Simulation summary

Within r²SCAN, Ti3TaMn2 (P4/mmm) (remark: metallic, and in good metals electrons carry most of the heat) is found to have a bulk/shear modulus ratio of 2.62, a longitudinal sound velocity of 4.83 km/s, a speed of sound (transverse waves) of 2.43 km/s, an average sound speed v_avg of 2.72 km/s, a Debye temperature (Θ_D) of 331 K and a lower limit of lattice thermal conductivity of 0.90 W/mK. the copper zirconium sulfide Cu4ZrS4 (#121) was studied in r²SCAN, where its bulk/shear modulus ratio equals 2.26, its longitudinal sound velocity equals 5.18 km/s, its speed of sound (transverse waves) equals 2.73 km/s, its average sound speed v_avg equals 3.05 km/s, its Debye temperature (Θ_D) equals 345 K and its lower limit of lattice thermal conductivity equals 0.85 W/mK. Within r²SCAN+rVV10, HgGeS (#59) is found to have a bulk/shear modulus ratio of 2.74, a longitudinal sound velocity of 2.31 km/s, a speed of sound (transverse waves) of 1.15 km/s, an average sound speed v_avg of 1.29 km/s, a Debye temperature (Θ_D) of 133 K and a lower limit of lattice thermal conductivity of 0.31 W/mK. Sn4Te3S (#166) was studied in r²SCAN+rVV10, where its bulk/shear modulus ratio equals 1.59, its longitudinal sound velocity equals 3.82 km/s, its speed of sound (transverse waves) equals 2.23 km/s, its average sound speed v_avg equals 2.48 km/s, its Debye temperature (Θ_D) equals 238 K and its lower limit of lattice thermal conductivity equals 0.48 W/mK. nickelphosphide (Ni3P) was studied in r²SCAN (remark: metallic, and in good metals electrons carry most of the heat), where its bulk/shear modulus ratio equals 3.51, its longitudinal sound velocity equals 6.15 km/s, its speed of sound (transverse waves) equals 2.79 km/s, its average sound speed v_avg equals 3.15 km/s, its Debye temperature (Θ_D) equals 426 K and its lower limit of lattice thermal conductivity equals 1.4 W/mK. Within r²SCAN+U, Ni2Co(PO4)2 (P21) is found to have a bulk/shear modulus ratio of 1.93, a longitudinal sound velocity of 6.55 km/s, a speed of sound (transverse waves) of 3.63 km/s, an average sound speed v_avg of 4.04 km/s, a Debye temperature (Θ_D) of 543 K and a lower limit of lattice thermal conductivity of 1.6 W/mK. Hf2ON2 (#1) was studied in r²SCAN, where its bulk/shear modulus ratio equals 2.08, its longitudinal sound velocity equals 5.94 km/s, its speed of sound (transverse waves) equals 3.21 km/s, its average sound speed v_avg equals 3.58 km/s, its Debye temperature (Θ_D) equals 457 K and its lower limit of lattice thermal conductivity equals 1.3 W/mK. K(HF)(H2PO4) (P21/c) was studied in r²SCAN, where its bulk/shear modulus ratio equals 1.46, its longitudinal sound velocity equals 4.04 km/s, its speed of sound (transverse waves) equals 2.42 km/s, its average sound speed v_avg equals 2.68 km/s, its Debye temperature (Θ_D) equals 355 K and its lower limit of lattice thermal conductivity equals 0.98 W/mK. Within r²SCAN+rVV10, Sr3Si2P4 (#15) is found to have a bulk/shear modulus ratio of 1.48, a longitudinal sound velocity of 5.57 km/s, a speed of sound (transverse waves) of 3.32 km/s, an average sound speed v_avg of 3.68 km/s, a Debye temperature (Θ_D) of 375 K and a lower limit of lattice thermal conductivity of 0.80 W/mK. Ba3Sc2Bi4 intermetallic (#12) was studied in r²SCAN+rVV10, where its bulk/shear modulus ratio equals 1.81, its longitudinal sound velocity equals 2.78 km/s, its speed of sound (transverse waves) equals 1.57 km/s, its average sound speed v_avg equals 1.74 km/s, its Debye temperature (Θ_D) equals 153 K and its lower limit of lattice thermal conductivity equals 0.29 W/mK. the yttrium scandium oxide YScO3 (#185) was studied in r²SCAN, where its bulk/shear modulus ratio equals 2.12, its longitudinal sound velocity equals 7.63 km/s, its speed of sound (transverse waves) equals 4.10 km/s, its average sound speed v_avg equals 4.58 km/s, its Debye temperature (Θ_D) equals 575 K and its lower limit of lattice thermal conductivity equals 1.6 W/mK. Pu2Pt2In (P4/mbm) was studied in r²SCAN (remark: metallic, and in good metals electrons carry most of the heat), where its bulk/shear modulus ratio equals 2.80, its longitudinal sound velocity equals 3.20 km/s, its speed of sound (transverse waves) equals 1.57 km/s, its average sound speed v_avg equals 1.77 km/s, its Debye temperature (Θ_D) equals 186 K and its lower limit of lattice thermal conductivity equals 0.44 W/mK.